DFT results

[PBEsol] Sn2GeSi4C3 (#8): unit-cell volume = 305.9 Å³, number of atoms in the cell = 20, volume per atom = 15.29 Å³
[r2SCAN] K2Bi3Te6 (#12): unit-cell volume (22 atoms) = 871.6 Å³
[r2SCAN] Fe3B (#62) (remark: doubtful): unit-cell volume = 159.1 Å³, number of atoms in the cell = 16
[r2SCAN+rVV10] C4H9ClO2S (#14): unit-cell volume = 677.3 Å³, number of atoms in the cell = 68
[PBEsol] Sc3Pt2Ga (#71): unit-cell volume = 219.6 Å³, number of atoms in the cell = 12, volume per atom = 18.30 Å³
[WC] MgO (Pm-3m): unit-cell volume (Z = 1) = 18.38 Å³
[r2SCAN] Sb2RuFeO6 (#146): unit-cell volume (hexagonal axes) = 388.7 Å³, number of atoms in the cell = 30
[SevenNet-l3i5 (machine-learned potential)] Pd5PtSn8 (#10): unit-cell volume (Z = 1) = 305.2 Å³